As in R3̄m / rVV10 / unit cell volume (hexagonal axes, 24 atoms) 697.8 Å³ / volume per atom 29.07 Å³
Magnéli phase Ti₉O₁₇ / r2SCAN+U / unit cell volume (Z = 2) 551.7 Å³
Al₄B₃N₆P in R3m / PBEsol / volume of the conventional unit cell (hexagonal axes, Z = 3) 395.4 Å³ / volume per atom 9.415 Å³
ScNi4B in P6/mmm / PBE / unit cell volume (12 atoms) 141.4 Å³ / volume per atom 11.78 Å³
Pd₄Au₃Al in Fmmm / r2SCAN / cell volume (32 atoms) 502.7 Å³
CuNi2InSb in P3m1 / r2SCAN+rVV10 / conventional cell volume (Z = 1) 77.92 Å³
Sc₅AlN₆ in P2/m / PBEsol / unit cell volume (Z = 1) 129.0 Å³ / volume per atom 10.75 Å³
rock-salt InSb in Fm-3m / r2SCAN / conventional cell volume (Z = 4) 225.4 Å³
CsBr₃F in P4/mmm / optB86b-vdW / unit cell volume 172.7 Å³ / number of formula units Z 1
CuAlAsCl in R3m / LDA / volume of the unit cell (hexagonal axes) 202.4 Å³ / number of atoms in the cell 12
NbPdCu₄ in F4̄3m / optB86b-vdW / unit-cell volume (Z = 4) 313.2 Å³
Cs₂NbF₄ in I4/mmm / HSE06 (remark: doubtful: this method may have relaxed the cell to another structure than the given one) / volume of the unit cell (Z = 2) 289.4 Å³
SrAu2Si2 in I4/mmm / r2SCAN / cell volume 198.5 Å³ / number of atoms in the cell 10 / volume per atom 19.85 Å³
Na₂AgI₃ in Immm / PBEsol / volume of the unit cell 366.2 Å³ / number of atoms in the cell 12
Mo₁₀Si₆C in P3̄1m / PET-OMat-S (machine-learned potential) / unit-cell volume 237.0 Å³ / number of formula units Z 1
Sn₂PbSi in P3m1 / r2SCAN / unit-cell volume 260.4 Å³ / number of atoms in the cell 8
NbPdNO in P4/nmm / PBEsol / unit cell volume 84.93 Å³ / number of formula units Z 2
NaCuS in P4/nmm / r2SCAN / volume of the unit cell (6 atoms) 99.42 Å³ / volume per atom 16.57 Å³
ZrHg₃ in Pm3̄m / r2SCAN / unit-cell volume 86.24 Å³ / number of atoms in the cell 4
ZrZn₃ in P6₃/mmc / PBE / unit cell volume (Z = 2) 132.2 Å³
Ta₃W₂Ir in P4/mmm / r2SCAN / cell volume V 99.66 Å³ / number of formula units Z 1
Cs₂PdHgCl₆ in I4/mmm / HSE06 / unit cell volume 637.3 Å³ / number of formula units Z 2
CaAuO₂ in C2/m / PBEsol / volume of the unit cell (Z = 4) 221.3 Å³
Pb₃SnTi₂O₉ in P4mm / PBE / volume of the unit cell 217.5 Å³ / number of atoms in the cell 15
Sc₂PC in R3̄m / SCAN / unit cell volume (hexagonal axes, Z = 3) 186.1 Å³
LiSrSnSi in Cmcm / r2SCAN / volume of the conventional unit cell 378.9 Å³ / number of atoms in the cell 16 / volume per atom 23.68 Å³
Cs₂TiSe₃ in C2/m / r2SCAN+rVV10 / unit-cell volume 908.4 Å³ / number of formula units Z 4
TaNSe in P4/nmm / r2SCAN+rVV10 / unit cell volume 98.04 Å³ / number of formula units Z 2
Mn5NiGa3 in C2/m / PBE / unit cell volume 464.8 Å³ / number of formula units Z 4 / volume per atom 12.91 Å³
inverse spinel MgFe₂O₄ in Imma / HSE06+D3 (remark: D3 may have made this false) / unit-cell volume (28 atoms) 286.2 Å³ / volume per atom 10.22 Å³
Zr₂TiNi in P4mm / PBEsol / unit-cell volume 69.91 Å³ / number of atoms in the cell 4 / volume per atom 17.48 Å³
AlBN2 in Pmn21 / r2SCAN / unit-cell volume (Z = 2) 64.11 Å³